Simulation summary

| crystal | symmetry | functional | result |
|---|---|---|---|
| ZnSc2SnN4 | I-4 | DFT (r2SCAN) | unit cell volume 223.5 Å³; number of formula units Z 2 |
| Al4InAs3Sb2 | Cm | DFT-PBEsol | unit cell volume 525.7 Å³; number of formula units Z 2; volume per atom 26.29 Å³ |
| CaTc3Co3P4 | P-6m2 | DFT (r2SCAN) | volume of the unit cell 142.8 Å³; number of atoms in the cell 11; volume per atom 12.98 Å³ |
| TiAl12 | Im-3 | revTPSS | volume of the unit cell 435.6 Å³; number of atoms in the cell 26; volume per atom 16.76 Å³ |
| rock-salt HfN | Fm-3m | RPBE | unit cell volume (8 atoms) 95.91 Å³ |
| Mg4Ta4FeRu3Ni4 | P-43m | DFT-PBEsol | cell volume (Z = 1) 226.3 Å³ |
| YZn3Al4 | P4/mmm | hybrid DFT (HSE06) | unit cell volume (8 atoms) 146.1 Å³ |
| YCuSi | P6_3/mmc | DFT (r2SCAN) | unit cell volume 111.7 Å³; number of formula units Z 2 |
| CuSiO | P222_1 | DFT (r2SCAN) | cell volume (6 atoms) 78.00 Å³ |
| PtNiSb4 | P2/m | r2SCAN+rVV10 | unit-cell volume (Z = 1) 133.5 Å³ |
| Al4N3P | P3m1 | r2SCAN-L | unit cell volume 99.22 Å³; number of atoms in the cell 8 |
| Pr5In2As4 | I4/mmm | DFT (r2SCAN) | volume of the unit cell 1243 Å³; number of formula units Z 4 |